{"formula": "TaW2Mo5", "sg": "I4/mmm", "xc": "r²SCAN", "calculated band gap [eV]": 0.00}